Q: What does HSE give for trigonal CdTiTeO₆ in P312, No. 149?
A: The conventional cell volume (Z = 1) is 111.2 Å³.

Q: What does r²SCAN give for TbTaC2 in R-3m?
A: The cell volume (hexagonal axes, Z = 3) is 159.1 Å³.